DFT results

triclinic C₁₂H₁₆O₄ (P1̄) was studied in HSE06, where its calculated minimum direct band gap equals 5.06 eV and its calculated band-gap energy (incl. SOC) equals 5.03 eV.
Within HSE06, double perovskite Sr₂YbIrO₆ is found to have a calculated minimum direct band gap of 1.02 eV.